Calculations on Au1 Ca1 Mg4 (space group Pmma) with r2SCAN yield a Bader volume averaged over Ca sites of 17.4 Å^3, a Bader volume averaged over Mg sites of 17.6 Å^3 and a Bader volume averaged over Au sites of 56.9 Å^3.